First-principles data

Within r²SCAN+rVV10, MgWSe4 in C2/c, monoclinic is found to have a unit-cell volume (24 atoms) of 596.5 Å³.

Within DFT (PBEsol), Re2IrAl2 in I4/mmm is found to have a unit-cell volume (Z = 2) of 137.7 Å³ and a volume per atom of 13.77 Å³.

Within DFT (PBEsol), Nb6TlIn in Pm-3, cubic is found to have a unit-cell volume (8 atoms) of 145.8 Å³.

Within DFT (r2SCAN), Li2S5O16 in C2/c, monoclinic is found to have a unit-cell volume (Z = 4) of 1197 Å³.

Al31Sn2Sb15As16 in P1, triclinic was studied in HSEsol, where its unit-cell volume equals 1640 Å³ and its number of formula units Z equals 1.

Within PET-MAD-S 1.6 (machine-learned potential), GeC3 in Imm2, orthorhombic is found to have a unit-cell volume of 137.3 Å³ and a number of atoms in the cell of 16.

Within DFT (r2SCAN), SrCaAu2As2 in Pnnm, orthorhombic is found to have a unit-cell volume (12 atoms) of 283.3 Å³.

Within hybrid DFT (HSE06), InGa3N3As in P3m1, trigonal is found to have a unit-cell volume (Z = 1) of 119.3 Å³.

Within DFT (PBEsol), Sr2ZrTiO6 in Fm-3m is found to have a unit-cell volume of 515.4 Å³, a number of formula units Z of 4 and a volume per atom of 12.89 Å³.

W2Co2CuAl3 in Pmmm, orthorhombic was studied in PET-MAD-S 1.6 (machine-learned potential), where its unit-cell volume equals 105.6 Å³ and its number of atoms in the cell equals 8.

Within MACE-MPA-0 (machine-learned potential), Rb4HgP2 in R-3m, rhombohedral is found to have a unit-cell volume (hexagonal axes, Z = 3) of 857.8 Å³ and a volume per atom of 40.85 Å³.

α-magnesium sesquicarbide was studied in DFT (PBEsol), where its unit-cell volume (10 atoms) equals 124.8 Å³.

Within DFT (PBE), TiS2 (titanium disulfide) in P2_1/m, monoclinic is found to have a unit-cell volume of 107.3 Å³ and a number of atoms in the cell of 6.

Within optPBE-vdW, Pd6Ge2Si in P-62m, hexagonal is found to have a unit-cell volume (9 atoms) of 137.4 Å³ and a volume per atom of 15.26 Å³.

Within MACE-MPA-0+D3(BJ) (machine-learned potential), SrOBr in C2/m, monoclinic is found to have a unit-cell volume (12 atoms) of 295.2 Å³.

LaTiPd2 in P4/mmm was studied in BEEF-vdW, where its unit-cell volume (4 atoms) equals 80.84 Å³.